- CsBaNp2O7 (P4/mmm, tetragonal): DFT (r2SCAN) E_hull 90 meV atom⁻¹, cohesion energy 5.91 eV atom⁻¹, calculated density 6.98 g/cm^3, SOC-corrected formation energy -3.106 eV atom⁻¹
- Cs3Sr2USe6 (C2/m, monoclinic): r²SCAN+rVV10 E_hull 0.0 meV atom⁻¹, cohesion energy 4.19 eV atom⁻¹, calculated density 5.12 g/cm^3, SOC-corrected formation energy -1.833 eV atom⁻¹
- C8F8 (I41/a): r²SCAN+rVV10 E_hull 330 meV atom⁻¹, cohesion energy 5.24 eV atom⁻¹, calculated density 2.18 g/cm^3; vs experiment: C8F8 (phase not stated): density 2.7 g/cm³
- MgVP2O7 (P21/c): r²SCAN+U E_hull 9 meV atom⁻¹, calculated density 3.35 g/cm^3
- TlInSn2Br6 (R3): r²SCAN+rVV10 E_hull 51 meV atom⁻¹, cohesion energy 2.89 eV atom⁻¹, calculated density 5.04 g/cm^3, SOC-corrected formation energy -0.780 eV atom⁻¹
- Cs2Cd3F8 (C2/m): DFT (r2SCAN) E_hull 65 meV atom⁻¹, cohesion energy 3.50 eV atom⁻¹, calculated density 4.60 g/cm^3
- K2Ca(TeO3)2 (R-3m, rhombohedral): DFT (r2SCAN) E_hull 32 meV atom⁻¹, cohesion energy 4.14 eV atom⁻¹, calculated density 3.85 g/cm^3, SOC-corrected formation energy -1.822 eV atom⁻¹
- CoPS (Pmn21): DFT (r2SCAN) E_hull 0.0 meV atom⁻¹, cohesion energy 4.30 eV atom⁻¹, calculated density 5.02 g/cm^3; vs experiment: CoPS (pyrite-type derivative): density 5.08 g/cm³ (298 K, tetragonal, X-ray density)
- CsNiMnCl6 (C2, monoclinic): r²SCAN+U+rVV10 E_hull 65 meV atom⁻¹, calculated density 2.93 g/cm^3
- C9H18N4O6 (P1, triclinic): r²SCAN+rVV10 E_hull 102 meV atom⁻¹, cohesion energy 4.52 eV atom⁻¹, calculated density 1.50 g/cm^3
- Sn(SeO3)2 (Pa-3, cubic): DFT (r2SCAN) E_hull 0.0 meV atom⁻¹, cohesion energy 3.96 eV atom⁻¹, calculated density 4.45 g/cm^3, SOC-corrected formation energy -1.134 eV atom⁻¹; vs experiment: density 4.534 g/cm³ (α, cubic, single crystal, calculated from X-ray cell)
- Li3Cu2W4O16 (P1, triclinic): DFT (r2SCAN) E_hull 43 meV atom⁻¹, cohesion energy 5.62 eV atom⁻¹, calculated density 6.91 g/cm^3, SOC-corrected formation energy -2.020 eV atom⁻¹, cohesive energy with SOC 5.56 eV atom⁻¹
- K4MgPu3O12 (Im-3m, cubic): r²SCAN+U E_hull 54 meV atom⁻¹, calculated density 6.23 g/cm^3
- Ba3WO6 (C2/m, monoclinic): DFT (r2SCAN) E_hull 30 meV atom⁻¹, cohesion energy 6.02 eV atom⁻¹, calculated density 6.78 g/cm^3, SOC-corrected formation energy -2.904 eV atom⁻¹
- Sr2YPaAs4 (P2/m, monoclinic): r²SCAN+rVV10 E_hull 8 meV atom⁻¹, cohesion energy 4.94 eV atom⁻¹, calculated density 6.00 g/cm^3, SOC-corrected formation energy -1.531 eV atom⁻¹
- CaEu2TeO6 (R-3, rhombohedral): DFT (r2SCAN) E_hull 108 meV atom⁻¹, cohesion energy 5.14 eV atom⁻¹, calculated density 6.76 g/cm^3, SOC-corrected formation energy -2.555 eV atom⁻¹
- NaBeSb (P63/mmc, hexagonal): DFT (r2SCAN) E_hull 3 meV atom⁻¹, cohesion energy 2.78 eV atom⁻¹, calculated density 3.68 g/cm^3, SOC-corrected formation energy -0.301 eV atom⁻¹; vs experiment: density 3.71 g/cm³ (Ni2In type, directly measured density)
- Ce2Te7O17Cl2 (P2/c, monoclinic): DFT (r2SCAN) E_hull 0.0 meV atom⁻¹, cohesion energy 4.29 eV atom⁻¹, calculated density 5.09 g/cm^3, SOC-corrected formation energy -1.611 eV atom⁻¹
- Sr2P2S6 (P21/c, monoclinic): DFT (r2SCAN) E_hull 0.0 meV atom⁻¹, cohesion energy 4.13 eV atom⁻¹, calculated density 2.94 g/cm^3
- Na6PtF12 (P-1, triclinic): DFT (r2SCAN) E_hull 33 meV atom⁻¹, cohesion energy 3.50 eV atom⁻¹, calculated density 3.63 g/cm^3, SOC-corrected formation energy -2.318 eV atom⁻¹
- Sr2CoReO6 (P21/c, monoclinic): r²SCAN+U E_hull 0.0 meV atom⁻¹, calculated density 6.93 g/cm^3, SOC-corrected formation energy -2.427 eV atom⁻¹
- CsBrF (I4/mmm, tetragonal): r²SCAN+rVV10 E_hull 0.0 meV atom⁻¹, cohesion energy 3.05 eV atom⁻¹, calculated density 4.31 g/cm^3
- Ba2MnS3 (Pnma, orthorhombic): r²SCAN+rVV10 E_hull 0.0 meV atom⁻¹, cohesion energy 4.90 eV atom⁻¹, calculated density 4.39 g/cm^3
- RbNaZrBr6 (P-31c, trigonal): r²SCAN+rVV10 E_hull 42 meV atom⁻¹, cohesion energy 3.60 eV atom⁻¹, calculated density 3.50 g/cm^3
- Rb2CaUS4 (P2/m, monoclinic): r²SCAN+rVV10 E_hull 0.0 meV atom⁻¹, cohesion energy 4.68 eV atom⁻¹, calculated density 4.31 g/cm^3
- YTaPt2Sn2 (Pmn21, orthorhombic): DFT (r2SCAN) E_hull 0.0 meV atom⁻¹, cohesion energy 5.91 eV atom⁻¹, calculated density 11.33 g/cm^3, SOC-corrected formation energy -0.913 eV atom⁻¹
- BaLaAlTe4 (P21/m, monoclinic): r²SCAN+rVV10 E_hull 40 meV atom⁻¹, cohesion energy 4.36 eV atom⁻¹, calculated density 5.45 g/cm^3, SOC-corrected formation energy -1.461 eV atom⁻¹
- C14H15ClN2 (P21, monoclinic): r²SCAN+rVV10 E_hull 207 meV atom⁻¹, cohesion energy 4.86 eV atom⁻¹, calculated density 1.32 g/cm^3
- Ce3InS6 (P21212, orthorhombic): DFT (r2SCAN) E_hull 0.0 meV atom⁻¹, cohesion energy 5.22 eV atom⁻¹, calculated density 5.16 g/cm^3; vs experiment: density 5.18 g/cm³ (La3InS6 type, directly measured density)
- C5H5CuN3O5 (Pnma, orthorhombic): r²SCAN+rVV10 E_hull 424 meV atom⁻¹, cohesion energy 4.68 eV atom⁻¹, calculated density 2.22 g/cm^3
- RbSrPuCl6 (P-31c, trigonal): r²SCAN+U E_hull 41 meV atom⁻¹, calculated density 3.20 g/cm^3
- Na3Th(CO3)4 (R32, rhombohedral): DFT (r2SCAN) E_hull 69 meV atom⁻¹, cohesion energy 5.64 eV atom⁻¹, calculated density 3.64 g/cm^3, SOC-corrected formation energy -1.953 eV atom⁻¹